First-principles data

crystal; space group; system; theory; shear elastic modulus [GPa]; E [GPa]; observed
scheelite-type barium tungsten oxide; -; -; r²SCAN; 26.1; 69; -
orthorhombic OsU; Pmma; -; r²SCAN; 72; 195; -
CeRh4In3; P4/mmm; -; GGA-PBE; 19.7; 56; -
B33 titanium nickelide; -; -; GGA-PBE; 41; 112; "TiNi (austenite, Pm-3m): Young's modulus = 83 GPa (approximate); TiNi (phase not stated): shear modulus = 27 GPa (parent (austenite) phase)"
KMgAs; P63/mmc; -; r2SCAN+rVV10; 21; 51; -
orthorhombic AlCoZr; Cmcm; -; r²SCAN; 69.4; 175; -
rhombohedral Sn2Nb3Ta3; R-3; -; GGA-PBE; 20; 58; -
TmRhIn; P-62m; -; GGA-PBE; 30.3; 83; -
hexagonal trirubidium arsenide; P63/mmc; -; r2SCAN+rVV10; 6; 16; -
Ba2Mg(BO3)2; R-3m; -; r²SCAN; 28; 76; -
orthorhombic Ni2CoV; Cmcm; -; r²SCAN; 106; 274; -
Tc3Rh; Pmm2; -; r²SCAN; 164; 420; -
tetragonal Cu2BaSe2; I4/mmm; spin polarisation off; r²SCAN; 22; 60; -
orthorhombic NiMgGe; Pnma; -; r²SCAN; 45; 119; -
zinc-blende BP; F-43m; -; r²SCAN; 174; 388; shear modulus = 136 GPa, Young's modulus = 324 GPa
tetragonal ZnCdHg2Se4; I-42m; -; r2SCAN+rVV10; 16; 44; -
Eu2AlTaO6; Fm-3m; -; GGA-PBE; 98.3; 248; -
triclinic trimercury dioxide sulfate; P-1; -; r2SCAN+rVV10; 18; 48; -
CsKTl2F6; Fm-3m; -; r²SCAN; 16; 43; -
monoclinic Ti2CrTe4; C2/m; -; r²SCAN; 33; 82; -
W3P; Pm-3n; no spin; r²SCAN; 93; 252; -
B2O3; P21/m; -; r2SCAN+rVV10; 30; 71.3; B2O3 (amorphous, glass): shear modulus = 6.55 GPa (298 K), Young's modulus = 17.4 GPa (ultrasonic)
Heusler SnNi2Mg; -; -; r²SCAN; 55; 144; -
hexagonal Ga9Co2Ba; P6/mmm; -; r²SCAN; 57; 139; -
Li3Ba3Sn2Bi; P-6m2; no spin; r²SCAN; 20; 47; -
tetragonal Si7Sb; I-42m; -; GGA-PBE; 27; 73; -
Ba2AlSbO6; Fm-3m; -; r²SCAN; 103; 256; -
tetragonal Tl8RhLa2; P4/mmm; -; r²SCAN; 26.7; 69; -
hexagonal BiCuCa; P63mc; -; r²SCAN; 31; 75; -
rhombohedral Ga5Ni2; R-3m; spin polarisation off; r²SCAN; 41; 107; -
tetragonal SnPd2U2; P4/mbm; -; r²SCAN; 32; 87; -
tetragonal SnFe2U2; P4/mbm; spin polarisation off; r²SCAN; 44.1; 121; -